* Hf3Ti2TaN6 [C2/m]: DFT-PBEsol unit cell volume 253.7 Å³, number of formula units Z 2, volume per atom 10.57 Å³
* In3O2 [R-3m]: DFT-PBEsol cell volume V (hexagonal axes) 267.3 Å³, number of atoms in the cell 15, volume per atom 17.82 Å³